PdAlS2 (space group P21/m)
functional: DFT (r2SCAN)
conventional cell volume (8 atoms): 148.6 Å³

magnesium pyrovanadate (Mg2V2O7) (space group C2/m, #12)
functional: DFT (PBEsol)
conventional cell volume: 264.6 Å³
number of atoms in the cell: 22

YSc3 (space group Pmm2, #25)
functional: DFT (r2SCAN)
conventional cell volume (Z = 1): 108.3 Å³

CuInO3 (space group P6_3/mmc, #194)
functional: DFT (r2SCAN)
conventional cell volume (10 atoms): 112.9 Å³

TaPt (space group Pmma, #51)
functional: PET-OMAD-S (machine-learned potential)
conventional cell volume: 63.69 Å³
number of formula units Z: 2
volume per atom: 15.92 Å³

ordered Cd0.5Hg0.5Se (space group P3m1, #156)
functional: rev-vdW-DF2
conventional cell volume: 118.7 Å³
number of atoms in the cell: 4

LaCuSi (space group P63/mmc)
functional: PET-OMAD-S (machine-learned potential)
remark: doubtful: it relaxed to a cell whose proportions differ from the given one's by over 8%
conventional cell volume (6 atoms): 122.3 Å³

C9H6F3N (space group P2_1/c, #14)
functional: r2SCAN+rVV10
conventional cell volume: 747.8 Å³
number of atoms in the cell: 76
volume per atom: 9.840 Å³

Li8ZrO6 (space group R-3)
functional: SevenNet-l3i5+D3(BJ) (machine-learned potential)
conventional cell volume (hexagonal axes): 396.4 Å³
number of formula units Z: 3

CaRh3SnGe (space group P-6m2, #187)
functional: rev-vdW-DF2
conventional cell volume (Z = 1): 111.3 Å³

HfTaCN (space group Pmma, #51)
functional: OFR2
conventional cell volume (8 atoms): 90.69 Å³

Ti5VFe4 (space group P4/mmm, #123)
functional: DFT (r2SCAN)
conventional cell volume: 132.9 Å³
number of formula units Z: 1
volume per atom: 13.29 Å³

L10 NiFe
functional: DFT (PBEsol)
conventional cell volume: 21.56 Å³
number of atoms in the cell: 2

Sr7PoBr12 (space group R-3, #148)
functional: r2SCAN+rVV10
conventional cell volume (hexagonal axes, Z = 3): 2433 Å³

Pt2GeSi (space group P2_1/m, #11)
functional: DFT (PBEsol)
conventional cell volume: 124.4 Å³
number of formula units Z: 2

Ru4PbSi3 (space group R3, #146)
functional: DFT (PBEsol)
conventional cell volume (hexagonal axes): 345.6 Å³
number of formula units Z: 3